crystal  space group  system  method  remark  result  experiment
Pd4Cu3Ga  Cmmm  Cmmm order with 42% unlike pairs  PET-MAD-S 1.6 (machine-learned potential)  -  mean atomic volume 13 Å³/atom  -
magnesium selenate  Pnma  -  diffusion Monte Carlo on cohesion (with LDA's fixed nodes)  -  cohesive energy E_coh from diffusion quantum Monte Carlo 4.14 eV/atom  -
Fe₅Co₂ intermetallic  C2/m  -  DFT-r2SCAN  -  computed E_gap 0.0 eV  -
Sr6Ca2Co5Fe3O24  P1  -  r2SCAN+U  -  Sr 4d partial density of states at the Fermi level per eV per Sr atom 0.003; Ca 3d partial density of states at the Fermi level per eV per Ca atom 0.004; Co 3d partial density of states at the Fermi level per eV per Co atom 0.12; Fe 3d partial density of states at the Fermi level per eV per Fe atom 0.10; O 2p partial density of states at the Fermi level per eV per O atom 0.13  -
CuAlSn₂As₄ (copper aluminum tin arsenide)  I4̄  -  DFT-HSE06  -  computed E_gap 0.6 eV  -
Sr₃PdAs₄ (strontium palladium arsenide)  Immm  -  DFT-r2SCAN  -  minimum optical phonon frequency ω_min at the Γ point (imaginary modes negative) 50.43 cm^-1  -
CsUTe₂F  P2₁/m  -  DFT-HSE06  -  computed E_gap 1.8 eV  -
NiZrWN₄ (nickel zirconium tungsten nitride)  P4₁22  -  DFT-r2SCAN  -  mean atomic volume 12 Å³/atom  -
Si₂C₂H₃Cl₅  P1̄  -  DFT-r2SCAN  -  ρ_calc 1.78 g/cm³; energy relative to competing phases 33 meV/atom; atomisation energy per atom 4.02 eV/atom  -
Ca₂Pd₂Sn₃ intermetallic  C2/m  -  DFT-r2SCAN  metallic, and in good metals electrons carry most of the heat  B/G 2.33; vl 4.05 km s⁻¹; transverse wave speed cT 2.12 km s⁻¹; average sound velocity 2.37 km s⁻¹; Debye temperature TD 247 K; κL,min 0.57 W m-1 K-1  -
HfFeCoGa  F-43m  -  PET-OMat-S (machine-learned potential)  -  bulk modulus B0 172 GPa  -
molybdenum diselenide  C2/m  -  r2SCAN+rVV10  -  ρ_calc 6.668 g/cm³; avg. NN distance rNN 2.535 Å; unit-cell edge length a 13.89 Å; lattice constant b 3.295 Å; c-axis lattice parameter 5.936 Å; lattice parameter β (conventional cell) 111.5 deg  MoSe2 (2H, P63/mmc): density 6.9 g/cm³